{"formula": "sodium uranium fluoride (Na2UF6)", "sg": "P321, no. 150", "xc": "r2SCAN+U", "bulk elastic modulus [GPa]": 59}
{"formula": "Be2 S1 Se1", "sg": "I-42d, no. 122", "case": "point defect Al_Be", "xc": "r2SCAN with HSE06 band edges", "number of unpaired spins in charge state +1": 0.00, "number of unpaired spins in charge state 0": 1, "number of unpaired spins in charge state -1": 0.00}
{"formula": "bismuth zinc oxide (BiZnO3)", "sg": "R3, no. 146", "xc": "r²SCAN", "frequency of the highest phonon mode [cm-1]": 591, "highest zone-centre LO frequency [cm-1]": 587, "phonon band center [cm-1]": 274, "TD derived from the average phonon frequency [K]": 526, "max. phononic bandgap width [cm-1]": 14, "vibrational zero-point energy [meV atom⁻¹]": 51.0}
{"formula": "Cs1 O12 P4 Sm1", "sg": "P2_1/c, no. 14", "xc": "r²SCAN", "shear modulus μ [GPa]": 37.5, "elastic modulus [GPa]": 93.3, "Poisson's ratio ν": 0.24, "volumetric mass density [g/cc]": 3.95, "K [GPa]": 58.4, "A^U": 0.52}
{"formula": "Sr2CoTeO6", "sg": "P21/c", "case": "at 600 K", "xc": "r2SCAN+U", "cutoff frequency for 50% of the phonon heat transport in 100 nm grains [cm-1]": 69, "cutoff frequency for 90% of the phonon heat transport in 100 nm grains [cm-1]": 589}
{"formula": "B2 Ga1 N2 P1", "sg": "I-4m2, no. 119", "case": "+1.2% equibiaxial strain in (001)", "xc": "PBEsol+D3", "ΔE vs. the undeformed cell [meV atom⁻¹]": 3.067, "average in-plane stress (tensile positive) [GPa]": 4.617}
{"formula": "barium manganese arsenide (Ba4MnAs4)", "sg": "P4_2/nmc, no. 137", "xc": "r2SCAN+rVV10", "main component Vzz of the EFG tensor at Ba [×10²¹ V/m²]": 5.22, "EFG asymmetry parameter η at the Ba site": 0.16, "size of the Ba NMR quadrupolar coupling CQ [MHz]": 29.8, "Ba NQR frequency ν_NQR (highest line) [MHz]": 15.0, "main component Vzz of the EFG tensor at Mn [×10²¹ V/m²]": 1.43, "EFG asymmetry parameter η at the Mn site": 0.00}
{"formula": "V-Ta compound VTa3", "sg": "P4/mmm, no. 123", "xc": "PBEsol", "calculated band gap Eg [eV]": 0.00}
{"formula": "magnesium lanthanum chromium oxide (MgLa2CrO6)", "sg": "R-3, no. 148", "case": "+0.8% equibiaxial strain in (0001)", "xc": "r²SCAN", "total magnetic moment per atom [μB per atom]": 0.20}
{"formula": "PdPb3P4", "sg": "I-42m", "xc": "SevenNet-l3i5 (machine-learned potential)", "remark": "without LO-TO splitting", "highest Γ-point phonon frequency [cm-1]": 272}
{"formula": "titanium niobium boride (TiNbB4)", "sg": "Immm, no. 71", "xc": "r²SCAN", "average volume per atom [Å^3/atom]": 8.9}
{"formula": "Br4 Cs5 F1", "sg": "I4, no. 79", "xc": "r2SCAN+rVV10", "convex hull distance ΔE_hull [meV atom⁻¹]": 69, "cohesive energy per atom [eV per atom]": 3.23, "volumetric mass density [g/cc]": 3.91}